DFT results

tetragonal MgO6SiTe in #102; r2SCAN; total magnetic moment 0.00 μB/formula unit
tetragonal CoRhW2 in #123; r2SCAN; total magnetic moment 0.00 μB per formula unit